r2SCAN run on FeCrVSi (F-43m) (remark: doubtful) finished: C12 = 170.6 GPa, C44 = 151.6 GPa, largest atomic spin magnetic moment = 1.171 μ_B, Poisson's ratio from the Hill-averaged bulk and shear moduli = 0.270, polycrystalline P-wave velocity = 7.774 km/s, transverse elastic wave velocity in the polycrystal = 4.362 km/s
PBEsol run on MnRhCoAl (F-43m) finished: C12 = 165.5 GPa, C44 = 140.5 GPa, largest atomic spin magnetic moment = 2.993 μ_B, Poisson's ratio from the Hill-averaged bulk and shear moduli = 0.286, polycrystalline P-wave velocity = 6.523 km/s, transverse elastic wave velocity in the polycrystal = 3.570 km/s